Simulation summary

Formula, Space group, Method, Result
SnGeTe2, P4/mmm, PBEsol, cell volume V 113.2 Å³; number of formula units Z 1; volume per atom 28.31 Å³
HgCdSSe, P3m1, PBEsol, unit cell volume 107.5 Å³; number of formula units Z 1